Simulation summary

crystal & space group & case & theory & result \\
\hline
Sc4SiTe2Se & P2/m & - & r²SCAN & permittivity at 633 nm (ε1) 5.0; permittivity at 633 nm (ε2) 12 \\
MgCN2 & R-3m & 12 GPa & PBEsol & lowest optical phonon at the zone centre (negative if imaginary) 295.1 cm⁻¹ \\